When Nb2O5 (phase not stated) is measured, the surface electron affinity is 4.25 eV.
Q: What does r²SCAN give for the (001) surface of N-Nb2O5 (C2/m) (ending in 3 O over O, 3 O and 4 Nb, from the bulk band edges)?
A: The surface electron affinity is 4.35 eV.